Mg3In8 (space group C2/m, monoclinic) | DFT (r2SCAN) | volume of the conventional unit cell (22 atoms): 533.3 Å³
Cu4NiAl5 (space group P4/mmm) | AM05 | cell volume (Z = 1): 126.2 Å³ | volume per atom: 12.62 Å³
CdIn4P4Se (space group R3m, rhombohedral) | DFT-PBEsol | cell volume (hexagonal axes, 30 atoms): 777.6 Å³
Ir3AsP (space group I4/mmm, tetragonal) | DFT (r2SCAN) | unit-cell volume (20 atoms): 343.8 Å³
CdZn4S5 (space group I-4m2, tetragonal) | DFT (LDA) | cell volume: 393.0 Å³ | number of formula units Z: 2 | volume per atom: 19.65 Å³
HoAu2 (space group Imma, orthorhombic) | DFT-PBE | unit-cell volume: 261.6 Å³ | number of atoms in the cell: 12
TiMo3B4 (space group Pmm2, orthorhombic) | HSEsol+SOC | cell volume V: 79.88 Å³ | number of atoms in the cell: 8 | volume per atom: 9.984 Å³
Mg3Sc2O6 (space group C2/m, monoclinic) | hybrid DFT (HSE06) | conventional cell volume (Z = 2): 237.8 Å³
Sc2Pd4GaSn (space group R-3m, rhombohedral) | DFT (r2SCAN) | unit cell volume (hexagonal axes, 24 atoms): 401.0 Å³
YGa (space group Cmcm, orthorhombic) | hybrid DFT (HSE06) | cell volume (8 atoms): 192.7 Å³
MgPt6Sn (space group P4/mmm, tetragonal) | MACE-MPA-0 (machine-learned potential) | volume of the conventional unit cell: 128.8 Å³ | number of atoms in the cell: 8 | volume per atom: 16.10 Å³
TiPd7 (space group P-6m2) | DFT (r2SCAN) | unit cell volume: 119.1 Å³ | number of atoms in the cell: 8 | volume per atom: 14.89 Å³
β-PbF2 | DFT-PBE | volume of the unit cell (Z = 4): 215.2 Å³
Ag2PbHfO4 (space group P-6m2, hexagonal) | DFT (r2SCAN) | unit cell volume: 133.0 Å³ | number of atoms in the cell: 8 | volume per atom: 16.62 Å³
Sn2Sb2STe4 (space group P-3m1, trigonal) | DFT (LDA) | volume of the conventional unit cell (Z = 1): 263.1 Å³
Zr2Co (space group I4/mcm) | PET-OMat-S (machine-learned potential) | cell volume: 222.0 Å³ | number of atoms in the cell: 12
Co13Fe3 (space group Amm2, orthorhombic) | MACE-MPA-0 (machine-learned potential) | volume of the conventional unit cell: 357.1 Å³ | number of atoms in the cell: 32 | volume per atom: 11.16 Å³
CsRbReO4 (space group I-4) | DFT (LDA) | unit cell volume: 368.5 Å³ | number of atoms in the cell: 14
Al7P2As3Sb2 (space group R3m, rhombohedral) | hybrid DFT (HSE06) | unit cell volume (hexagonal axes, 42 atoms): 1005 Å³
Mg6ScZr5N12 (space group I-4m2) | DFT (r2SCAN) | unit cell volume: 545.8 Å³ | number of atoms in the cell: 48 | volume per atom: 11.37 Å³
In4GeS3 (space group I4/mmm, tetragonal) | DFT (r2SCAN) | volume of the conventional unit cell: 354.1 Å³ | number of formula units Z: 2
trigonal Te (space group P3121, trigonal) | PBEsol+D3 | volume of the unit cell (3 atoms): 94.89 Å³
Ge3Si4C3 (space group Cm, monoclinic) | DFT-PBEsol | unit cell volume: 282.3 Å³ | number of atoms in the cell: 20 | volume per atom: 14.12 Å³
CdSnAsSb (space group Cm) | rev-vdW-DF2 | unit cell volume (8 atoms): 263.6 Å³